Simulation summary

Co4 Ir3 Ru1 (space group Cm, No. 8)
functional: DFT (r2SCAN)
remark: doubtful
cell volume V: 204.5 Å³
number of atoms in the cell: 16

Pd3 Si2 Y1 (space group Imma, No. 74)
functional: DFT (r2SCAN)
cell volume V: 397.4 Å³
number of atoms in the cell: 24

Co3 W1 (space group Pm-3m, No. 221)
functional: DFT (PBEsol)
cell volume V: 44.76 Å³
number of atoms in the cell: 4

Ni4 Ti1 (space group I4/m, No. 87)
functional: DFT (PBEsol)
cell volume V: 111.7 Å³
number of formula units Z: 2

Cs3 Gd1 O5 Rb4 (space group P1, No. 1)
functional: DFT (r2SCAN)
cell volume V (Z = 1): 342.2 Å³

Ca4 Hf1 N8 Ta3 (space group R-3m, No. 166)
functional: DFT (r2SCAN)
cell volume V (hexagonal axes): 587.0 Å³
number of formula units Z: 3
volume per atom: 12.23 Å³

As1 Bi1 S3 (space group P2<sub>1</sub>/c, No. 14)
functional: r2SCAN+rVV10
cell volume V (Z = 8): 956.8 Å³

Am1 F6 Li2 (space group P-31m, No. 162)
functional: DFT (r2SCAN)
cell volume V (Z = 1): 106.3 Å³
volume per atom: 11.81 Å³